Simulation summary

Formula, Symmetry, Method, Result
trigonal ordered In0.5Ga0.5As, P3m1, vdW-DF2, volume of the unit cell 117.9 Å³; number of atoms in the cell 4
trigonal Ge2 Sc2 Se5, P-3m1, rev-vdW-DF2, unit cell volume 211.3 Å³; number of atoms in the cell 9